compound, functional, remark, electron barrier [eV], hole barrier [eV]
Fm-3m Al(111) on P63/mmc K3P(0001), r2SCAN+rVV10 with HSE06 band edges, this method failed a lab check: a barrier's change between two metals on one substrate, 0.51, 0.37
P63/mcm Y5Si3(10-10) on Pbam Ca2SnO4(010), r2SCAN+rVV10 with HSE06 band edges, this method failed a lab check: a barrier's change between two metals on one substrate, 0.67, 3.80